We ran r2SCAN on Ca4GeSi [P21/m] and found that its volume of the unit cell (12 atoms) is 331.9 Å³ and its volume per atom is 27.66 Å³.